Q: What does r²SCAN give for CuGe3MgN5 (space group P21, No. 4)?
A: The density is 5.47 g/cm³, the decomposition energy (negative if stable) is 89 meV atom⁻¹ and the E_coh is 4.40 eV per atom.

Task: estimate the r2SCAN+U result for ZnMnO(PO4) (space group C2/c) (at 300 K).
Answer: intragrain lattice thermal conductivity along a for a grain size of 100 nm 2.0 W/mK, b-axis κ_ph within one 100 nm crystallite 1.4 W/mK and κ_L along c in a single 100 nm grain 2.0 W/mK

Q: What does r2SCAN+rVV10 with HSE06 band edges give for nitrogen substituting for sulfur in S3Zr (space group Cmcm, No. 63) (Wyckoff site 8g, x = 0.2, y = 0.91, z = 0.25, growth conditions minimizing the defect's E_form)?
A: The E_form (E_F at midgap) is 2.56 eV.

Task: estimate the r2SCAN shifted to the HSE06 gap result for O6PScZn2 (space group C2/c, No. 15).
Answer: refractive index at 589 nm for light polarized nearly perpendicular to the ab plane 1.82, n (E ∥ b, λ = 589 nm) 1.84 and 589 nm refractive index along an indicatrix axis inclined at 5° to a 1.86

Task: estimate the r2SCAN with HSE06 band edges result for lead substituting for bismuth in Bi2O21S6 (space group P-1, No. 2) (Wyckoff site 2i, x = 0.08, y = 0.09, z = 0.26) (remark: further charges may be stable).
Answer: number of unpaired electrons per defect of charge 0 1 and number of unpaired electrons per defect of charge -1 0.00

Task: estimate the rVV10 result for a sheet of SiTaTe (space group P4/nmm, No. 129) (2L).
Answer: cleavage energy 0.53 J m-2

Task: estimate the r2SCAN+rVV10 shifted to the HSE06 gap result for C7H13BCl3NTi (space group P21, No. 4).
Answer: static index of refraction (electronic only) 1.77, electronic dielectric constant 3.14, refractive index at a wavelength of 589 nm 1.83, long-wavelength refractive-index anisotropy 0.048, birefringence at a wavelength of 589 nm 0.069 and V-number 15

Q: What does r²SCAN give for CCoTi3 (space group Cmcm, No. 63)?
A: The nearest-neighbour Ti–C distance is 2.11 Å and the nearest-neighbour Ti–Co distance is 2.46 Å.